When Cs2MgPu2S6 in C2/m, no. 12 is calculated with r²SCAN+rVV10, the hole effective density of states (Nv) at room temperature is 9.8e+19 cm^-3, the valence-band separation E_v1 − E_v2 within the VBM spin channel is 0.23 eV and the absolute VBM↑–VBM↓ separation is 0.82 eV.